Calculations on GeTe [Cmcm] with DFT (r2SCAN) yield a volume of the unit cell (Z = 4) of 230.6 Å³ and a volume per atom of 28.82 Å³.

Calculations on tetragonal Cd4FeOSe4 [I-4] with DFT-PBEsol yield a volume of the unit cell of 477.6 Å³ and a number of atoms in the cell of 20.

Calculations on Mg3Zn2Ga3 [Pmmm] with DFT (r2SCAN) yield a volume of the unit cell of 139.4 Å³ and a number of formula units Z of 1.

Calculations on tetragonal Ta10VMo intermetallic [I4/mmm] with MACE-MPA-0 (machine-learned potential) yield a volume of the unit cell of 424.3 Å³, a number of atoms in the cell of 24 and a volume per atom of 17.68 Å³.

Calculations on tetragonal hafnium nickel arsenide HfNi4As2 [P4_2/mnm] with DFT (r2SCAN) yield a volume of the unit cell (Z = 2) of 182.1 Å³.

With DFT (r2SCAN), we obtain for rhombohedral PbSi4CGe4 [R3m] a volume of the unit cell (hexagonal axes) of 630.0 Å³, a number of formula units Z of 3 and a volume per atom of 21.00 Å³.

With DFT-PBE, we obtain for tetragonal tantalum disilicide [I4/mmm] a volume of the unit cell (6 atoms) of 88.61 Å³.

With r2SCAN+U+rVV10, we obtain for monoclinic cesium rubidium vanadium chloride CsRb2VCl6 [P2_1/m] a volume of the unit cell of 693.2 Å³ and a number of atoms in the cell of 20.

With DFT-PBEsol, we obtain for tetragonal tantalum tetratelluride [P4/mcc] a volume of the unit cell of 287.4 Å³, a number of formula units Z of 2 and a volume per atom of 28.74 Å³.

With r2SCAN+rVV10, we obtain for orthorhombic MgZnGa2Al2Te2Se6 [Cmm2] a volume of the unit cell (28 atoms) of 722.7 Å³.

Calculations on hexagonal Zr4C2PSe [P-6m2] with hybrid DFT (HSE06) yield a volume of the unit cell (Z = 1) of 127.3 Å³.

Calculations on PdSbPo [R3] with DFT-PBEsol yield a volume of the unit cell (hexagonal axes) of 879.8 Å³ and a number of formula units Z of 12.

Calculations on tetragonal Rh2Au3 intermetallic [I4/mmm] with hybrid DFT (HSE06) (remark: doubtful) yield a volume of the unit cell of 162.0 Å³ and a number of formula units Z of 2.

Calculations on orthorhombic Ca6Rh2Pt intermetallic [Immm] with DFT (r2SCAN) yield a volume of the unit cell (36 atoms) of 943.6 Å³.

With DFT (r2SCAN), we obtain for Cu4SnSb10 [R3m] a volume of the unit cell (hexagonal axes) of 1437 Å³ and a number of atoms in the cell of 45.

With DFT (r2SCAN), we obtain for RhHg2 [P4/mmm] a volume of the unit cell of 63.72 Å³ and a number of atoms in the cell of 3.

Calculations on tetragonal AgZnAl2 intermetallic [P4mm] with DFT (r2SCAN) yield a volume of the unit cell of 63.48 Å³ and a number of formula units Z of 1.

With DFT (LDA), we obtain for trigonal Ge2P2Te [P-3m1] a volume of the unit cell (Z = 1) of 110.1 Å³.

Calculations on cubic Mg2OsAg intermetallic [Fm-3m] with DFT (r2SCAN) yield a volume of the unit cell (16 atoms) of 256.3 Å³.

With r2SCAN+rVV10, we obtain for orthorhombic RhSBr [Pmmn] a volume of the unit cell of 130.7 Å³ and a number of atoms in the cell of 6.

With DFT (r2SCAN), we obtain for hexagonal molybdenum zinc nitride Mo2ZnN [P-6m2] a volume of the unit cell (Z = 1) of 50.48 Å³ and a volume per atom of 12.62 Å³.

With PET-OMat-S (machine-learned potential), we obtain for cubic manganese cobalt bismuth antimonide Mn4Co4BiSb3 [P-43m] a volume of the unit cell (Z = 1) of 200.5 Å³.

Calculations on trigonal Li2Ta7C6N2 [P-3m1] with DFT (r2SCAN) yield a volume of the unit cell of 199.1 Å³ and a number of formula units Z of 1.

Calculations on orthorhombic Y2SeS2 [Pnma] with vdW-DF-cx yield a volume of the unit cell (Z = 4) of 439.0 Å³.

With DFT (r2SCAN), we obtain for rhombohedral manganese cobalt silicide Mn3CoSi4 [R3] a volume of the unit cell (hexagonal axes, 24 atoms) of 275.8 Å³.

Calculations on trigonal Ga8N4As3Sb [P3m1] with DFT-PBEsol yield a volume of the unit cell (Z = 1) of 274.7 Å³.

With MEAM (force field), we obtain for tetragonal MnCo3Fe6Ni6 intermetallic [I4mm] a volume of the unit cell of 365.8 Å³ and a number of formula units Z of 2.

With TM, we obtain for tetragonal Sr4SbTe2Cl [I4/mmm] a volume of the unit cell of 566.0 Å³, a number of atoms in the cell of 16 and a volume per atom of 35.37 Å³.

With PET-OMat-S (machine-learned potential), we obtain for cubic titanium arsenide [Fm-3m] a volume of the unit cell of 140.1 Å³, a number of atoms in the cell of 8 and a volume per atom of 17.51 Å³.

With DFT-PBEsol, we obtain for tetragonal lithium calcium hafnium oxide Li2CaHfO4 [I-4m2] a volume of the unit cell (Z = 2) of 185.4 Å³.

With DFT-PBEsol, we obtain for CdGa2Te2Se2 [C2] a volume of the unit cell of 397.1 Å³ and a number of formula units Z of 2.

With DFT-PBE, we obtain for tetragonal Na2BrF [P4/mmm] a volume of the unit cell (Z = 1) of 86.54 Å³.